Calculated properties

| formula | space group | functional | O 2p PDOS per atom integrated over occupied states | O 2p-band center vs. VBM (occupied states) [eV] |
|---|---|---|---|---|
| Ag2CoCuO4 | P2/m | r²SCAN+U | 5.0 | -3.94 |